First-principles data

| crystal | symmetry | theory | mean ε2 over 800–2500 nm (interband only, no Drude term) |
|---|---|---|---|
| PtSiBi | C2/m | DFT-r2SCAN | 29 |
| Ag8Zn4Ga | C2/m | DFT-r2SCAN | 33 |
| intermetallic Zr2Pd4ZnAl | P-3m1 | DFT-r2SCAN | 29 |
| intermetallic BaMgIn | P4/nmm | DFT-r2SCAN | 19 |